Computed values

Q: What does B3LYP give for Xe (Fm-3m)?
A: The calculated minimum direct band gap is 7.618 eV.
As measured, Xe (fcc, Fm-3m) has a band gap of 9.3 eV.

Task: estimate the DFT-HSE06 result for AuS3SnY (Cmcm) (under biaxial strain of +1.5% in the (001) plane, other dimensions fixed).
Answer: calculated minimum direct band gap 1.592 eV

Task: estimate the HSEsol result for the AsCuGa2Se2(010) surface (Cmc21) (thickness t = 10.3 Å).
Answer: calculated minimum direct band gap 1.602 eV

Task: estimate the DFT-r2SCAN result for Al8As3Sb5 (R3m) (under 2 GPa).
Answer: calculated minimum direct band gap 0.852 eV

Task: estimate the AK13 result for CsZnTlF4 (I4mm).
Answer: calculated minimum direct band gap 6.045 eV

Task: estimate the evGW@r²SCAN result for Ge2H2S3 (R-3) (ε_biax = -0.75% in the (0001) plane).
Answer: calculated minimum direct band gap 5.322 eV

Q: What does SG4 give for BeCd2Mg3Se6 (P3m1)?
A: The calculated minimum direct band gap is 1.292 eV.

Task: estimate the DD-r²SCANH result for Mg2O3Sr (Immm).
Answer: calculated minimum direct band gap 6.633 eV

Q: What does r²SCAN50 give for CaCdMo2O8 (I-4) (on the lattice of SrCaMo2O8)?
A: The calculated minimum direct band gap is 7.430 eV and the median of the energy distribution of optical transitions is 12.22 eV.

Task: estimate the LAK result for As2Mg (Cmce).
Answer: calculated minimum direct band gap 0.437 eV

Task: estimate the DFT (LDA) result for Be3Se4Zn (P-43m) (under 4 GPa).
Answer: calculated minimum direct band gap 2.401 eV

Task: estimate the TPSSh result for CsCa2InCl6 (R3).
Answer: calculated minimum direct band gap 4.919 eV